[r2SCAN with spin-orbit coupling in second variation] Fe3Co (P4/mmm): r2SCAN orbital moment on the atom with the largest magnetic moment = 0.042 μB